Computed values

## amorphous TiO2, Cr on Ti's site
HSE06 hybrid DFT results
remark: this method missed its lab check; a learned potential made the glass
standard deviation over sites of the vertical charge transition level above the VBM, charge +1 to +2: 0.15 eV
standard deviation over sites of the vertical charge transition level above the VBM, charge +1 to 0: 0.32 eV
standard deviation over sites of the vertical charge transition level above the VBM, charge 0 to +1: 0.17 eV
standard deviation over sites of the vertical charge transition level above the VBM, charge 0 to -1: 0.43 eV
standard deviation over sites of the vertical charge transition level above the VBM, charge -1 to 0: 0.21 eV

## melt-quenched amorphous ZrSiO (atomic ratio Zr:Si:O = 16.7:16.7:66.7), Ti incorporated on the Zr site
HSE06 hybrid DFT results
remark: this method missed its lab check; a learned potential made the glass
standard deviation over sites of the vertical charge transition level above the VBM, charge +1 to 0: 0.33 eV
standard deviation over sites of the vertical charge transition level above the VBM, charge 0 to -1: 0.22 eV
standard deviation over sites of the vertical charge transition level above the VBM, charge -1 to 0: 0.37 eV

## melt-quenched amorphous AlSiO (atomic ratio Al:Si:O = 25:12.5:62.5), Ge incorporated on the Al site
HSE06 hybrid DFT results
remark: this method missed its lab check; a learned potential made the glass; HSE06 spreads holes too much in silica
standard deviation over sites of the vertical charge transition level above the VBM, charge 0 to +1: 0.43 eV
standard deviation over sites of the vertical charge transition level above the VBM, charge 0 to -1: 0.39 eV
standard deviation over sites of the vertical charge transition level above the VBM, charge -1 to 0: 0.24 eV

## melt-quenched amorphous GaO (atomic ratio Ga:O = 40:60), As incorporated on the Ga site
HSE06 hybrid DFT results
remark: this method missed its lab check; a learned potential made the glass
standard deviation over sites of the vertical charge transition level above the VBM, charge +1 to +2: 0.32 eV
standard deviation over sites of the vertical charge transition level above the VBM, charge +1 to 0: 0.22 eV
standard deviation over sites of the vertical charge transition level above the VBM, charge 0 to +1: 0.20 eV
standard deviation over sites of the vertical charge transition level above the VBM, charge -1 to 0: 0.34 eV

## melt-quenched amorphous SiNO (atomic ratio Si:N:O = 40:40:20), Cd incorporated on the Si site
HSE06 hybrid DFT results
remark: this method missed its lab check in oxides; a learned potential made the glass
standard deviation over sites of the vertical charge transition level above the VBM, charge -1 to -2: 0.73 eV